Calculated properties

Formula; Space group; Theory; Remark; Result; experiment
rhombohedral BiFeO3; R3c; r2SCAN+U; -; "maximum magnetic moment on an individual atom 3.90 μ_B; magnetization 0.00 T; E(lowest non-FM order) − E(FM) -210 meV per magnetic atom"; "ordered moment = 3.8 μB (for Fe, approximate); BiFeO3 (R3c): saturation magnetisation = 0.0013 T (298 K, approximate, epitaxial film of an antiferromagnet)"
Co4Ni4Pd; I4/mmm; r2SCAN meta-GGA; -; "maximum magnetic moment on an individual atom 2.01 μ_B; magnetization 1.24 T; magnitude of the spin polarization at the Fermi level 68 %; E(lowest non-FM order) − E(FM) 87 meV per magnetic atom"; -
Zn7Ta8VO28; P1; r2SCAN meta-GGA; the magnetic order is undecided; "maximum magnetic moment on an individual atom 2.02 μ_B; magnetization 0.06 T; E(lowest non-FM order) − E(FM) 0.0 meV per magnetic atom"; -
Tm5OsTe4; I4/m, No. 87; r2SCAN+rVV10; "4f moments left out; the magnetic order is undecided"; "maximum magnetic moment on an individual atom 0.06 μ_B; magnetization 0.04 T; magnitude of the spin polarization at the Fermi level 87 %"; -